formula, space group, functional, result
PbSrZrSnO6, P4/mmm, SevenNet-0 (machine-learned potential), volume of the conventional unit cell 288.1 Å³; number of atoms in the cell 20
IrCu₃, "Pmm2, No. 25", PET-MAD-S 1.6 (machine-learned potential), cell volume (4 atoms) 49.40 Å³; volume per atom 12.35 Å³
orthorhombic sodium tantalum oxide, "Pnma, No. 62", MACE-MPA-0 (machine-learned potential), cell volume V 243.1 Å³; number of formula units Z 4; volume per atom 12.15 Å³
ScHg₃C, "Pm-3m, No. 221", DFT (LDA), volume of the conventional unit cell 96.31 Å³; number of formula units Z 1
NaMnScTe₃, "Cmcm, No. 63", r2SCAN+rVV10, cell volume 679.7 Å³; number of formula units Z 4
Pt₄InGa₃Ge₄, "P-43m, No. 215", r2SCAN+SOC, unit-cell volume 218.6 Å³; number of formula units Z 1
Rb₂InH₅, "P4/mmm, No. 123", DFT-PBEsol, volume of the unit cell (8 atoms) 151.1 Å³; volume per atom 18.88 Å³
SrAgCuSi2, F222, MACE-MPA-0 (machine-learned potential), unit cell volume (20 atoms) 385.4 Å³
MgZnO₂, "P3m1, No. 156", DFT-HSE06, volume of the conventional unit cell 47.49 Å³; number of formula units Z 1
TiIr2Al, Fm-3m, DFT (LDA), conventional cell volume 221.7 Å³; number of atoms in the cell 16
Ti₂MoGa, "Fm-3m, No. 225", DFT (LDA), unit cell volume 236.6 Å³; number of formula units Z 4
Ca3N2, R-3c, DFT-r2SCAN, conventional cell volume (hexagonal axes) 542.7 Å³; number of formula units Z 6; volume per atom 18.09 Å³